Formula; Symmetry; Method; Result
Mg2Cu2Ga; Immm; r2SCAN; "mean Bader basin volume V_Bader of Mg 6.6 Å³; mean Bader basin volume V_Bader of Cu 22.4 Å³; mean Bader basin volume V_Bader of Ga 22.5 Å³"
tetragonal Ca2TiGeO6; I4/m; G0W0+BSE; "E_b (lowest direct exciton) 0.845 eV; first bright exciton energy E_X 4.645 eV; R at 589 nm 12.84 %; refractive index at 589 nm 2.117"
tetragonal Zr2Si2SbSe; P4/nmm; r2SCAN; bulk modulus K 114 GPa
trigonal GaAlAsN; P3m1; PET-OMAD-S (machine-learned potential); enthalpy of formation -0.30 eV/atom